1. monoclinic Al$_4$Ga$_2$PAs$_5$ (Cm): PBEsol conventional cell volume 537.9 Å³, number of formula units Z 2, volume per atom 22.41 Å³
2. monoclinic Sn$_4$Ca$_5$ (C2/m): r²SCAN conventional cell volume (Z = 2) 556.0 Å³
3. orthorhombic AuNCO (Cmcm): r2SCAN+D3(BJ) conventional cell volume 242.1 Å³, number of atoms in the cell 16
4. orthorhombic CoMo$_2$Ti (Imm2): r²SCAN conventional cell volume 116.6 Å³, number of formula units Z 2